Calculated properties

compound	space group	case	functional	remark	result
monoclinic InGeO$_{3}$	C2/c, monoclinic	conduction electrons	HSE06+SOC	-	S (300 K, doping 1e+18 cm⁻³) -635 uV/K; S (300 K, doping 1e+19 cm⁻³) -437 uV/K; S (300 K, doping 1e+20 cm⁻³) -241 uV/K; S (300 K, doping 1e+21 cm⁻³) -79 uV/K
Y2RuSnSi	C2/m	-	r²SCAN	-	worst-axis resistivity scaling figure of merit ρ$_{0}$ × λ 56.9 ×10⁻¹⁶ Ω m²
rhombohedral CaCrF$_{6}$ (01-12)	R-3, rhombohedral	outermost layer F, subsurface 2 F, from the bulk band edges	r2SCAN+U	-	surface electron affinity χ 7.43 eV
ZrTi3Ta4Si4	I4mm	-	optB88-vdW	doubtful: it includes the strain energy of another functional's geometry	E$_{f}$ -0.50 eV atom⁻¹
monoclinic CsFeO$_{2}$	P2$_{1}$, monoclinic	-	r2SCAN+U	-	energy gain ΔE of the lowest spin order identified, collinear or noncollinear, vs. the candidate's own order 18.1 meV per magnetic atom; stabilisation energy of non-collinear magnetic order at fixed crystal structure 15.5 meV per magnetic atom; spin-spin angle θ$_{ij}$ of the nearest noncollinear pair 134 deg; stabilisation energy of non-collinear magnetic order with respect to the lowest-energy collinear order 18.1 meV per magnetic atom; noncoplanar stabilization energy relative to the most stable coplanar or collinear spin configuration 0.0 meV per magnetic atom; energy of the FM state above the lowest magnetic order (collinear or noncollinear) 325 meV per magnetic atom
tetragonal ordered CrMnFeGe$_{0.5}$Si$_{0.5}$	P-4m2, tetragonal	-	r²SCAN	-	⟨V$_{Bader}$⟩(Cr) 11.3 Å^3; ⟨V$_{Bader}$⟩(Mn) 11.7 Å^3; ⟨V$_{Bader}$⟩(Fe) 12.5 Å^3; ⟨V$_{Bader}$⟩(Ge) 17.2 Å^3; ⟨V$_{Bader}$⟩(Si) 15.8 Å^3
glassy Ta$_{2}$O$_{5}$	-	Fe at the Ta position (Fe$_{\mathrm{Ta}}$), ⟨…⟩ over sites	HSE06	this method failed its lab check; a learned potential made the glass; only 3 of 6 sites gave a value	Hubbard correlation energy U_eff of the center with charge -1 0.30 eV
langasite-type La$_{3}$Ga$_{5}$HfO$_{14}$	-	-	r²SCAN	-	highest electromechanical coupling k² in the thickness-shear mode 0.9 %; highest transverse thin-film piezoelectric coefficient e$_{31}$,f 0.50 C m⁻²; max. energy harvesting FoM 1.5 GPa